Calculated properties

Compound & Space group & Theory & Volume [Å³/atom] \\
\hline
La2FeCuN & P4/mmm & r²SCAN & 20.2 \\